With r2SCAN + spin-orbit coupling, we obtain for BaMgSi (Pnma) (remark: The undoped crystal's own electrons and holes change the coefficient by 10 μV/K or more up to 10¹⁸ per cm³ at 300 K, up to 10¹⁹ at 600 K and up to 10²⁰ at 900 K, and the second set's often at heavier doping and lower temperature too. Those values hang on the gap, and on giving electrons and holes the same relaxation time. r2SCAN usually makes a gap too narrow. HSE06 gives these bands a gap of 0.37 eV) an intrinsic Saa(300 K) of 182 μV K⁻¹, an intrinsic Saa(600 K) of 109 μV K⁻¹, an intrinsic Saa(900 K) of 70 μV K⁻¹, a b-axis Seebeck coefficient αb (undoped, T = 600 K) of -62 μV K⁻¹ and a b-axis Seebeck coefficient αb (undoped, T = 900 K) of -55 μV K⁻¹.

With r2SCAN + spin-orbit coupling, we obtain for Ba3AlSb3 (Cmce) (remark: The undoped crystal's own electrons and holes change the coefficient by 10 μV/K or more up to 10¹⁸ per cm³ at 600 K and up to 10¹⁹ at 900 K, and the second set's often at heavier doping and lower temperature too. Those values hang on the gap, and on giving electrons and holes the same relaxation time. r2SCAN usually makes a gap too narrow. HSE06 gives these bands a gap of 0.80 eV) a Seebeck coefficient S of the undoped material at 300 K of -32 μV K⁻¹, a Seebeck coefficient S of the undoped material at 600 K of -54 μV K⁻¹ and a Seebeck coefficient S of the undoped material at 900 K of -65 μV K⁻¹.

Calculations on CuZn2AlSe4 (I-42m) with r2SCAN + spin-orbit coupling yield an intrinsic Saa(900 K) of -667 μV K⁻¹ and an undoped thermopower at 900 K with ∇T along c of -648 μV K⁻¹.

With r2SCAN + spin-orbit coupling, we obtain for YbMg2Sb2 (P-3m1) (remark: The undoped crystal's own electrons and holes change the coefficient by 10 μV/K or more up to 10²¹ per cm³ at 300 K, up to 10²¹ at 600 K and up to 10²¹ at 900 K, and the second set's often at heavier doping and lower temperature too. Those values, of which some even have their sign reversed, hang on the overlap, and on giving electrons and holes the same relaxation time. r2SCAN can close a real gap. HSE06 gives these bands a gap of 0.65 eV; The holes are so heavy that they may hop rather than move in bands, which the calculation assumes) a Seebeck coefficient S of the undoped material at 300 K of -62 μV K⁻¹, a Seebeck coefficient S of the undoped material at 600 K of -76 μV K⁻¹ and a Seebeck coefficient S of the undoped material at 900 K of -81 μV K⁻¹.

Calculations on CaIn2As2 (R-3m) with HSE06 + spin-orbit coupling yield an intrinsic Saa(300 K) of -642 μV K⁻¹, an intrinsic Saa(600 K) of -357 μV K⁻¹, an intrinsic Saa(900 K) of -263 μV K⁻¹ and an undoped thermopower at 900 K with ∇T along c of 91 μV K⁻¹.

With HSE06 + spin-orbit coupling, we obtain for Ge3TeSe2 (P3m1) an intrinsic Saa(300 K) of 228 μV K⁻¹, an intrinsic Saa(600 K) of 67 μV K⁻¹, an undoped thermopower at 300 K with ∇T along c of -884 μV K⁻¹, an undoped thermopower at 600 K with ∇T along c of -480 μV K⁻¹ and an undoped thermopower at 900 K with ∇T along c of -308 μV K⁻¹.

Calculations on Nb2Ir2InSb (I-42d) with HSE06 + spin-orbit coupling yield a Seebeck coefficient S of the undoped material at 600 K of -134 μV K⁻¹ and a Seebeck coefficient S of the undoped material at 900 K of -152 μV K⁻¹.

With r2SCAN + spin-orbit coupling, we obtain for TlErS2 (R-3m) an intrinsic Saa(900 K) of 129 μV K⁻¹ and an undoped thermopower at 900 K with ∇T along c of 515 μV K⁻¹.

Calculations on ordered ZrSe0.5S1.5 (C2/m) with HSE06 + spin-orbit coupling yield a thermoelectric power of the undoped crystal along its lowest-resistivity direction at 900 K of -84 μV K⁻¹, a S (undoped, second-best conducting axis, 600 K) of -430 μV K⁻¹, a S (undoped, second-best conducting axis, 900 K) of -374 μV K⁻¹, an undoped Seebeck coefficient along the third-best conducting direction at 600 K of -275 μV K⁻¹ and an undoped Seebeck coefficient along the third-best conducting direction at 900 K of -156 μV K⁻¹.

Calculations on Y4SnTe4 (C2/m) with r2SCAN + spin-orbit coupling (remark: The undoped crystal's own electrons and holes change the coefficient by 10 μV/K or more up to 10²⁰ per cm³ at 300 K, up to 10²⁰ at 600 K and up to 10²⁰ at 900 K, and the second set's often at heavier doping and lower temperature too. Those values, of which some even have their sign reversed, hang on the overlap, and on giving electrons and holes the same relaxation time. r2SCAN can close a real gap. HSE06 gives these bands no gap) yield a Seebeck coefficient S of the undoped material at 300 K of -33 μV K⁻¹, a Seebeck coefficient S of the undoped material at 600 K of -46 μV K⁻¹ and a Seebeck coefficient S of the undoped material at 900 K of -51 μV K⁻¹.

Calculations on RhV3O9 (C2/c) with r2SCAN + spin-orbit coupling (remark: The undoped crystal's own electrons and holes change the coefficient by 10 μV/K or more up to 10¹⁹ per cm³ at 900 K, and the second set's often at heavier doping and lower temperature too. Those values, of which some even have their sign reversed, hang on the gap, and on giving electrons and holes the same relaxation time. r2SCAN usually makes a gap too narrow. HSE06 gives these bands a gap of 2.19 eV) yield a thermoelectric power of the undoped crystal along its lowest-resistivity direction at 600 K of -533 μV K⁻¹, a thermoelectric power of the undoped crystal along its lowest-resistivity direction at 900 K of -417 μV K⁻¹, a S (undoped, second-best conducting axis, 600 K) of -211 μV K⁻¹, a S (undoped, second-best conducting axis, 900 K) of -160 μV K⁻¹, an undoped Seebeck coefficient along the third-best conducting direction at 600 K of -654 μV K⁻¹ and an undoped Seebeck coefficient along the third-best conducting direction at 900 K of -489 μV K⁻¹.

With r2SCAN + spin-orbit coupling, we obtain for HgCd3Te4 (I-42m) (remark: The undoped crystal's own electrons and holes change the coefficient by 10 μV/K or more up to 10¹⁸ per cm³ at 600 K and up to 10¹⁹ at 900 K, and the second set's often at heavier doping and lower temperature too. Those values hang on the gap, and on giving electrons and holes the same relaxation time. r2SCAN usually makes a gap too narrow. HSE06 gives these bands a gap of 0.87 eV) an intrinsic Saa(300 K) of -680 μV K⁻¹, an intrinsic Saa(600 K) of -325 μV K⁻¹, an intrinsic Saa(900 K) of -212 μV K⁻¹, an undoped thermopower at 300 K with ∇T along c of -677 μV K⁻¹, an undoped thermopower at 600 K with ∇T along c of -323 μV K⁻¹ and an undoped thermopower at 900 K with ∇T along c of -210 μV K⁻¹.

With r2SCAN + spin-orbit coupling, we obtain for Ga2GeTe (I-42d) (remark: The undoped crystal's own electrons and holes change the coefficient by 10 μV/K or more up to 10¹⁸ per cm³ at 900 K, and the second set's often at heavier doping and lower temperature too. Those values hang on the gap, and on giving electrons and holes the same relaxation time. r2SCAN usually makes a gap too narrow. HSE06 gives these bands a gap of 1.00 eV) a Seebeck coefficient S of the undoped material at 600 K of -406 μV K⁻¹ and a Seebeck coefficient S of the undoped material at 900 K of -288 μV K⁻¹.

Calculations on PdSb2S4 (P2_1/c) with HSE06 + spin-orbit coupling yield a Seebeck coefficient S of the undoped material at 900 K of 148 μV K⁻¹.

Calculations on CaGe3S4 (Cmcm) with HSE06 + spin-orbit coupling yield a Seebeck coefficient S of the undoped material at 600 K of 182 μV K⁻¹ and a Seebeck coefficient S of the undoped material at 900 K of 117 μV K⁻¹.

With HSE06 + spin-orbit coupling, we obtain for PbNb3S6 (P6_3/mcm) an intrinsic Saa(300 K) of 12 μV K⁻¹, an intrinsic Saa(600 K) of 23 μV K⁻¹, an intrinsic Saa(900 K) of 34 μV K⁻¹, an undoped thermopower at 300 K with ∇T along c of 14 μV K⁻¹, an undoped thermopower at 600 K with ∇T along c of 28 μV K⁻¹ and an undoped thermopower at 900 K with ∇T along c of 46 μV K⁻¹.

With r2SCAN + spin-orbit coupling, we obtain for KCuHfS3 (Cmcm) (remark: The undoped crystal's own electrons and holes change the coefficient by 10 μV/K or more up to 10¹⁸ per cm³ at 900 K, and the second set's often at heavier doping and lower temperature too. Those values hang on the gap, and on giving electrons and holes the same relaxation time. r2SCAN usually makes a gap too narrow. HSE06 gives these bands a gap of 1.64 eV) an intrinsic Saa(600 K) of -164 μV K⁻¹, an intrinsic Saa(900 K) of -156 μV K⁻¹, a b-axis Seebeck coefficient αb (undoped, T = 600 K) of -268 μV K⁻¹, a b-axis Seebeck coefficient αb (undoped, T = 900 K) of -150 μV K⁻¹, an undoped thermopower at 600 K with ∇T along c of 740 μV K⁻¹ and an undoped thermopower at 900 K with ∇T along c of 569 μV K⁻¹.

With r2SCAN + spin-orbit coupling, we obtain for YbMg2Bi2 (P-3m1) (remark: The undoped crystal's own electrons and holes change the coefficient by 10 μV/K or more up to 10²¹ per cm³ at 300 K, up to 10²¹ at 600 K and up to 10²¹ at 900 K, and the second set's often at heavier doping and lower temperature too. Those values, of which some even have their sign reversed, hang on the overlap, and on giving electrons and holes the same relaxation time. r2SCAN can close a real gap; The holes are so heavy that they may hop rather than move in bands, which the calculation assumes) a Seebeck coefficient S of the undoped material at 300 K of -65 μV K⁻¹, a Seebeck coefficient S of the undoped material at 600 K of -86 μV K⁻¹ and a Seebeck coefficient S of the undoped material at 900 K of -93 μV K⁻¹.

Calculations on YRh3Si2 (Imma) with r2SCAN + spin-orbit coupling (remark: The undoped crystal's own electrons and holes change the coefficient by 10 μV/K or more up to 10²¹ per cm³ at 300 K, up to 10²¹ at 600 K and up to 10²¹ at 900 K, and the second set's often at heavier doping and lower temperature too. Those values hang on the overlap, and on giving electrons and holes the same relaxation time) yield an intrinsic Saa(300 K) of 13 μV K⁻¹, an intrinsic Saa(600 K) of 22 μV K⁻¹, an intrinsic Saa(900 K) of 29 μV K⁻¹, a b-axis Seebeck coefficient αb (undoped, T = 300 K) of 3 μV K⁻¹, a b-axis Seebeck coefficient αb (undoped, T = 600 K) of -1 μV K⁻¹ and a b-axis Seebeck coefficient αb (undoped, T = 900 K) of -10 μV K⁻¹.

Calculations on chalcopyrite MgSnAs2 with HSE06 + spin-orbit coupling yield a Seebeck coefficient S of the undoped material at 900 K of -470 μV K⁻¹.

With r2SCAN + spin-orbit coupling, we obtain for LaSiP3 (P21/c) (remark: The undoped crystal's own electrons and holes change the coefficient by 10 μV/K or more up to 10¹⁸ per cm³ at 900 K, and the second set's often at heavier doping and lower temperature too. Those values hang on the gap, and on giving electrons and holes the same relaxation time. r2SCAN usually makes a gap too narrow. HSE06 gives these bands a gap of 1.27 eV) a Seebeck coefficient S of the undoped material at 600 K of -169 μV K⁻¹ and a Seebeck coefficient S of the undoped material at 900 K of -124 μV K⁻¹.

Calculations on Bi3Te2S (P-3m1) with r2SCAN + spin-orbit coupling (remark: The undoped crystal's own electrons and holes change the coefficient by 10 μV/K or more up to 10¹⁹ per cm³ at 300 K, up to 10²⁰ at 600 K and up to 10²⁰ at 900 K, and the second set's often at heavier doping and lower temperature too. Those values hang on the gap, and on giving electrons and holes the same relaxation time. r2SCAN usually makes a gap too narrow. HSE06 gives these bands a gap of 0.04 eV) yield a Seebeck coefficient S of the undoped material at 300 K of 83 μV K⁻¹ and a Seebeck coefficient S of the undoped material at 600 K of 26 μV K⁻¹.

Calculations on CsPt2Se3 (R-3m) with HSE06 + spin-orbit coupling yield a Seebeck coefficient S of the undoped material at 900 K of -644 μV K⁻¹.

Calculations on Sr2SnSbP (P2_1/m) with r2SCAN + spin-orbit coupling (remark: The undoped crystal's own electrons and holes change the coefficient by 10 μV/K or more up to 10¹⁸ per cm³ at 600 K and up to 10¹⁹ at 900 K, and the second set's often at heavier doping and lower temperature too. Those values, of which some even have their sign reversed, hang on the gap, and on giving electrons and holes the same relaxation time. r2SCAN usually makes a gap too narrow. HSE06 gives these bands a gap of 0.83 eV) yield a Seebeck coefficient S of the undoped material at 600 K of -426 μV K⁻¹ and a Seebeck coefficient S of the undoped material at 900 K of -302 μV K⁻¹.